formula & symmetry & case & functional & result \\
\hline
Li5GaO4 & Pbca & at 600 K & r2SCAN & median mean free path of heat-carrying phonons 19 nm; median group speed of heat-conducting phonon modes 3.9 km/s; median heat-carrier lifetime 3.7 ps \\
SrP2 & P21/c, No. 14 & Ge incorporated on the P sublattice, Wyck. 4e, frac. coords [0.43, 0.6, 0.28] & r²SCAN with HSE06 band edges & N_unpaired (q = +1) 0.00; N_unpaired (q = 0) 1; N_unpaired (q = -1) 0.00 \\
Cd2K2Si2O7 & P-31m, No. 162 & - & PBE0 & calculated minimum direct energy gap 5.50 eV; calculated E_g^SOC 5.10 eV; density 4.60 g/cc; energy above the lowest-energy combination of other phases 22 meV atom⁻¹ \\
RhMgSc2 & Immm, No. 71 & - & r2SCAN & L* 76; redness (a*) 3; b* coordinate in CIELAB colour space 5; colour coordinate C* (CIELAB) 6 \\
AlZnZr4C2 & P-6m2, No. 187 & - & r2SCAN & density of states at the Fermi level 0.65 per eV per atom \\
MoCoKCl6 & C2, No. 5 & - & r²SCAN+U+rVV10 & E_hull 13 meV atom⁻¹; density 2.83 g/cc \\
Au4AlP10 & R3m & - & r2SCAN & density of states at the Fermi level 0.27 per eV per atom \\
AlIn3O6 & R-3, No. 148 & electrons & HSE06 with spin–orbit coupling & Seebeck coefficient at room temperature and a carrier concentration of 1e+18 cm⁻³ -321 uV/K; Seebeck coefficient at room temperature and a carrier concentration of 1e+19 cm⁻³ -141 uV/K; Seebeck coefficient at room temperature and a carrier concentration of 1e+20 cm⁻³ -37 uV/K \\
Co2NiMgO6 & P-1, No. 2 & - & r²SCAN+U & K/μ 1.46; speed of longitudinal sound waves 6.56 km/s; shear wave velocity 3.93 km/s; Debye sound velocity v_D 4.34 km/s; T_Debye 597 K; minimum phonon thermal conductivity 1.7 W/(m·K) \\
Nb15CdB16 & Cmm2 & dilute Cd solute & r2SCAN & dopant solution energy 3.31 eV; enthalpy of solution of the dopant at saturation 3.31 eV; volume change per dopant atom 2.5 Å³; E_b (solute–vacancy) 0.86 eV \\
K3TmBi2S6 & C2/m & - & r²SCAN+rVV10 & S 3p electron count per atom (filled states) 4.9; band center ε_3p − E_VBM of occupied S states -1.75 eV \\
SnInMg2Sr & I4mm, No. 107 & - & SCAN & calculated band gap 0.00 eV \\